Computed values

According to r²SCAN, NaFeHfTe4 (Cm) (remark: doubtful) has a volume of the conventional unit cell of 402.2 Å³, a number of atoms in the cell of 14 and a volume per atom of 28.73 Å³. According to PET-OMat-S (machine-learned potential), Pd2Au3Sn2 (C2/m) has a volume of the conventional unit cell (14 atoms) of 261.4 Å³ and a volume per atom of 18.68 Å³. According to r²SCAN, KCoTiSe3 (P21/m) has a volume of the conventional unit cell of 280.9 Å³ and a number of atoms in the cell of 12. At the r²SCAN level, Co9Se8 (P1) shows a volume of the conventional unit cell (Z = 1) of 325.9 Å³ and a volume per atom of 19.17 Å³. At the r²SCAN level, Cs2KPaF8 (I-4m2) shows a volume of the conventional unit cell (24 atoms) of 497.5 Å³. At the PET-OMat-S (machine-learned potential) level, MnRu3Ga4 (P4/mmm) shows a volume of the conventional unit cell of 112.1 Å³ and a number of atoms in the cell of 8. At the AM05 level, LaTlSeTe (R3m) shows a volume of the conventional unit cell (hexagonal axes, 12 atoms) of 412.2 Å³. At the r²SCAN level, Zr3Ti2In3 (P63/mcm) shows a volume of the conventional unit cell of 341.4 Å³, a number of formula units Z of 2 and a volume per atom of 21.34 Å³.